Computed values

intermetallic ZnGaAl2 (space group P4/mmm)
functional: DFT (r2SCAN)
permittivity at 633 nm (ε1): -58
permittivity at 633 nm (ε2): 33

intermetallic NbCuZn (space group Cmcm)
functional: DFT-PBEsol
energy of formation: 0.03 eV per atom

indium aluminum gallium selenide (In2AlGaSe4) (space group P1)
functional: DFT-PBEsol
longest distance from Al to its first shell of neighbours: 2.436 Å

lanthanum bismuth oxide (LaBiO4) (space group C2/c)
functional: DFT (r2SCAN)
shear modulus: 52.6 GPa
Young's modulus: 138 GPa
Poisson ratio: 0.31
density: 7.67 g/cm³
hydrostatic bulk modulus: 120 GPa
universal anisotropy index: 0.40

PbCdCu2S2Te2 (space group Fmm2), at 2 GPa
functional: DFT (r2SCAN)
lowest optical phonon at the zone centre (negative if imaginary): 44.39 cm⁻¹

GeS2 (germanium disulfide) (space group I-42d), Ge_i defect, in the growth that favours it most
functional: r2SCAN with HSE06 band edges
formation energy with Fermi level at valence band top (charge +4): -1.28 eV
formation energy with Fermi level at valence band top (charge +3): -1.44 eV
formation energy with Fermi level at valence band top (charge +2): -1.57 eV
formation energy with Fermi level at valence band top (charge +1): 0.81 eV
formation energy with Fermi level at valence band top (charge 0): 2.07 eV
formation energy with Fermi level at valence band top (charge -1): 4.85 eV

scandium hafnium tin nitride (Sc2Hf4Sn3N3) (space group C2/c)
functional: DFT (r2SCAN)
energy of formation: -1.22 eV per atom

ZrNiSi2 (space group P4/nmm), on the lattice of TiNiSi2
functional: hybrid DFT (HSE06)
density of states within about 0.2 eV of the Fermi level: 0.409 states/eV per atom

lithium barium vanadium fluoride (LiBaVF6) (space group C2)
functional: r2SCAN+U
mean Bader charge (Li): 0.92 e
mean Bader charge (Ba): 1.77 e
mean Bader charge (V): 2.12 e
mean Bader charge (F): -0.80 e

Rb2CoI4 (space group P21/m)
functional: r2SCAN+U+rVV10 and HSE06
electronic permittivity: 3.24
refractive index: 1.80
birefringence: 0.026
reflectance below the gap: 0.082
electronic polarisability: 30.1 Å³ per formula unit
highest polar longitudinal frequency: 220 cm-1

Co7Pt6 (space group R-3m)
functional: DFT (r2SCAN)
volume: 13.1 Å³ per atom

C6H4N2O4 (space group P21/c), at 4.5 GPa
functional: r2SCAN+D4
mean electron mass: 2.16 electron masses